{"compound": "V2CAs", "space_group": "P63/mmc", "method": "revPBE+D3", "spin magnetic moment of V [Bohr magnetons]": 0.00}